With DFT-r2SCAN, we obtain for Cu2InGaS4 (I-42m) (at 300 K) a 100 × F<sub>cubic</sub>/F<sub>harmonic</sub> at classical thermal displacements of 21, a four-phonon percentage of the total scattering rate of heat-carrying phonons of 15 and a tunnelling contribution as a percentage of thermal conductivity of 2.
Calculations on rhombohedral Al<sub>2</sub>O<sub>3</sub>(01-12) with a trigonal SiO<sub>2</sub>(10-10) overlayer with r2SCAN+rVV10 yield a minimum distance across the interface d<sub>min</sub> of 1.64 Å.
Calculations on Mn<sub>2</sub>Pd<sub>3</sub> (Cmcm) with DFT-r2SCAN yield a volume per atom of 14.8 Å³/atom.
With DFT-HSE06, we obtain for a (10-10)-oriented surface of CoSnF<sub>6</sub> (R-3) (6.0 Å thick film) (remark: doubtful: it includes the strain energy of another functional's geometry) a surface energy per unit area of 0.56 J/m².
With r2SCAN+U+rVV10, we obtain for cesium thallium titanium iodide (CsTl2TiI6) (P1, triclinic) a volume per atom of 43.8 Å³/atom.
Calculations on Cs<sub>3</sub>As<sub>2</sub>Cl<sub>9</sub> (P-3m1) with DFT-HSE06 yield a theoretical minimum direct band gap of 3.438 eV.
With rVV10, we obtain for Hf<sub>3</sub>Ti<sub>2</sub>Se<sub>10</sub> (C2/m) a volume per atom of 24.5 Å³/atom.
With r2SCAN+rVV10, we obtain for SrCaZnSbAs (Cmc2<sub>1</sub>) (evaluated at temperature T = 300 K) a κ<sub>L</sub> along a of 2.4 W/m-K, a lattice thermal conductivity κ<sub>l</sub> in the b direction of 1.4 W/m-K and a κ<sub>ph</sub> ∥ c of 1.9 W/m-K.
Calculations on BaAgPuS<sub>3</sub> (Cmcm) with r2SCAN+rVV10 yield a mean energy of the filled plutonium 5f states measured from the valence band edge of -0.88 eV, a S 3p orbital occupancy per atom of 4.9 and a mean energy of the filled sulfur 3p states measured from the valence band edge of -3.27 eV.
With vdW-DF-cx, we obtain for IrPd<sub>2</sub>AgO<sub>6</sub> (R3) a DOS within ~0.2 eV of E<sub>F</sub> of 0.658 states/eV per atom.
Calculations on substitutional Sb on the Sn site in Mg<sub>2</sub>CoSn (P6<sub>3</sub>/mmc) (1 of 8 replaced) with DFT-r2SCAN yield a DOS within ~0.4 eV of E<sub>F</sub> of 0.539 states/eV per atom.
Calculations on Pb<sub>2</sub>ZrTiO<sub>6</sub> (R3m) with GW (G₀W₀@r2SCAN) yield a theoretical minimum direct band gap of 4.20 eV.